DFT results

Within DFT-HSE06, AlRhH$_{6}$ [R-3m, No. 166] is found to have an average DOS within approximately ±0.2 eV of the Fermi level of 0.089 states/eV per atom.
Within vdW-DF3-opt2, the TiRhCu (110) surface [I4mm, No. 107] (d$_{slab}$ = 6.7 Å) is found to have an average DOS within approximately ±0.2 eV of the Fermi level of 0.851 states/eV per atom.